Simulation summary

| compound | space group | theory | result |
|---|---|---|---|
| LiNbSe3 | R-3c | DFT-PBEsol | cell volume (hexagonal axes, Z = 6) 659.5 Å³ |
| B11 AgZr | P4/nmm | DFT (LDA) | volume of the conventional unit cell 75.40 Å³; number of formula units Z 2; volume per atom 18.85 Å³ |
| gamma-PbCsI₃ | Pnma | revTPSS | unit cell volume (20 atoms) 983.8 Å³; volume per atom 49.19 Å³ |
| SnS₂ | Fd-3m | PBE+D3(BJ) | unit cell volume (48 atoms) 1109 Å³ |